When GaAlNP [P1] (+2.25% uniaxial strain along [100], other dimensions held) is calculated with PET-MAD-S 1.6 (machine-learned potential), the minimum optical phonon frequency ω<sub>min</sub> at the Γ point (imaginary modes negative) is 113.6 cm^-1.

We ran DFT-PBEsol on Nb4AsP3 [C2] (+0.75% biaxial strain in the (001) plane) and found that its minimum optical phonon frequency ω<sub>min</sub> at the Γ point (imaginary modes negative) is 145.0 cm^-1.

We ran DFT-PBEsol on SnZn<sub>2</sub>AuCa [I4mm] and found that its minimum optical phonon frequency ω<sub>min</sub> at the Γ point (imaginary modes negative) is 46.37 cm^-1.

When ZnCd<sub>2</sub>Te<sub>3</sub> [P3m1] (+1% biaxial strain in the (0001) plane) is calculated with DFT-PBEsol, the minimum optical phonon frequency ω<sub>min</sub> at the Γ point (imaginary modes negative) is 27.20 cm^-1.